First-principles data

crystal  space group  method  remark  bulk-to-shear modulus ratio  longitudinal sound velocity vL [km s⁻¹]  transverse speed of sound [km s⁻¹]  mean sound velocity vm [km s⁻¹]  θ_Debye [K]  κL,min [W m-1 K-1]
ScZr₂Zn₂ intermetallic  Cmcm  r²SCAN  metallic, and in good metals electrons carry most of the heat  2.31  4.94  2.59  2.90  321  0.78
La2Ir4Sn3Sb  P-4m2  r²SCAN  metallic, and in good metals electrons carry most of the heat  3.18  4.13  1.94  2.19  233  0.57